Computed values

MnNi3Co [I4mm] by SevenNet-l3i5 (machine-learned potential) → unit-cell volume (10 atoms) 112.1 Å³, volume per atom 11.21 Å³
tetragonal CHN by r2SCAN+D3(BJ) (remark: doubtful: two programs disagree under rVV10) → volume of the conventional unit cell (Z = 2) 77.05 Å³, volume per atom 12.84 Å³
MgMo2Au3 [P4/mmm] by HSE → volume of the unit cell (Z = 1) 97.75 Å³
Sr3GeN3 [R-3] by r²SCAN → volume of the conventional unit cell (hexagonal axes, Z = 6) 795.1 Å³
Mn2Ni10AlGa3 [Amm2] by GGA-PBEsol → unit-cell volume 362.3 Å³, number of formula units Z 2, volume per atom 11.32 Å³
InSeF [C2/m] by r2SCAN+rVV10 → volume of the conventional unit cell (12 atoms) 253.3 Å³
elemental bismuth (Bi) [Pnma] by MS1 (remark: doubtful) → conventional cell volume 134.5 Å³, number of atoms in the cell 4
HfSnTe4 [P2/m] by r2SCAN+D3(BJ) → unit cell volume (6 atoms) 193.6 Å³, volume per atom 32.27 Å³
MgZn2SSe2 [Imm2] by r²SCAN → conventional cell volume (12 atoms) 272.8 Å³, volume per atom 22.73 Å³
Co15V(TeO3)8F16 [P1] by r2SCAN+U → volume of the conventional unit cell 807.7 Å³, number of atoms in the cell 64
Ruddlesden-Popper Ba2ZrO4 [I4/mmm] by r²SCAN → unit cell volume (Z = 2) 237.3 Å³
RbBiTe2 [P63/mmc] by r2SCAN+SOC → conventional cell volume (8 atoms) 315.5 Å³
CoBiTe [Pmn2_1] by BEEF-vdW → volume of the conventional unit cell (Z = 2) 139.1 Å³
Ga4Al2PSb5 [R3] by GGA-PBEsol → unit cell volume (hexagonal axes, Z = 3) 979.0 Å³
Sr8Fe2As2Se7 [C2/m] by r2SCAN+rVV10 → unit cell volume 1056 Å³, number of formula units Z 2
HgGa2Se2 [R-3m] by r2SCAN+rVV10 → volume of the unit cell (hexagonal axes) 395.2 Å³, number of formula units Z 3
Co5Al4Sn [P4/mmm] by HISS (remark: doubtful: the cells may be in different spin or electronic states, so their differences needn't come from the stated change) → volume of the unit cell (Z = 1) 115.8 Å³
LiGe2Te3 [Pnma] by r2SCAN+rVV10 → unit-cell volume 644.2 Å³, number of formula units Z 4
YVOSe2 [C2/m] by MACE-MPA-0 (machine-learned potential) → unit-cell volume (Z = 4) 378.5 Å³
ZrSnTe4 [Cmmm] by PET-OMat-S (machine-learned potential) → unit cell volume 427.7 Å³, number of formula units Z 2
Cd4Bi [P-3m1] by GGA-PBEsol → cell volume V 118.3 Å³, number of formula units Z 1
YSc2InP [P4/mmm] by HISS → conventional cell volume 124.4 Å³, number of atoms in the cell 5, volume per atom 24.88 Å³
Zn5InTe [P4/mmm] by r2SCAN+rVV10 → volume of the unit cell 133.8 Å³, number of formula units Z 1, volume per atom 19.12 Å³
MoGeSi [I4mm] by PET-OMAD-S (machine-learned potential) → unit cell volume (6 atoms) 84.19 Å³